NiC (space group Cmcm) / PBEsol / unit-cell volume 63.69 Å³ / number of formula units Z 4 / volume per atom 7.962 Å³
defect chalcopyrite mercury gallium sulfide (space group No. 82) / HSE06 / volume of the unit cell (14 atoms) 323.7 Å³